AlCu₂GeLa₂ (space group P6̄m2) by PBEsol -> unit cell volume 131.8 Å³, number of formula units Z 1
BiO₃Y (space group R3c) by HSE06 -> unit cell volume (hexagonal axes) 490.5 Å³, number of atoms in the cell 30
Cu₁₃Ni₃ (space group Amm2) by r2SCAN -> unit cell volume (Z = 2) 359.0 Å³
BiNbO₄ (space group P2/c) by r2SCAN -> unit-cell volume (Z = 2) 158.7 Å³
Mg3NF3 (space group Pm-3m) by PET-MAD-S 1.6 (machine-learned potential) -> cell volume (Z = 1) 74.49 Å³
K₄S₄V (space group P4₂/nmc) by r2SCAN+rVV10 -> cell volume V 513.7 Å³, number of atoms in the cell 18
zircon-type O₄VY by r2SCAN -> volume of the unit cell 319.4 Å³, number of atoms in the cell 24
GeSe₄Sn (space group P4̄2c) by HISS -> volume of the conventional unit cell 348.1 Å³, number of atoms in the cell 12
KMnO₄ (space group I4̄2m) by r2SCAN+U -> volume of the unit cell (Z = 2) 211.7 Å³, volume per atom 17.64 Å³
CaMg₄O₈Sr₃ (space group Pm) by r2SCAN -> conventional cell volume (16 atoms) 206.2 Å³
Li3Pd (space group Fm-3m) by r2SCAN -> unit cell volume (Z = 4) 231.5 Å³, volume per atom 14.47 Å³
B₄Be₃Cs₃Na₃O₁₂ (space group R3m) by PBEsol -> volume of the unit cell (hexagonal axes) 1045 Å³, number of formula units Z 3
O₃SiZn (space group R32) by rigid-ion Morse (force field) -> cell volume V (hexagonal axes) 268.6 Å³, number of atoms in the cell 30
Ba₃ClF₅Hf₂K₂O₅ (space group P4/nmm) by r2SCAN+rVV10 -> unit cell volume 619.2 Å³, number of atoms in the cell 36
CuPt-ordered Ga2AsSb (space group R3m) by PET-OMAD-S (machine-learned potential) -> volume of the unit cell (hexagonal axes, 12 atoms) 307.0 Å³, volume per atom 25.58 Å³
NdNiSi₂ (space group Cmcm) by r2SCAN -> cell volume V 274.6 Å³, number of formula units Z 4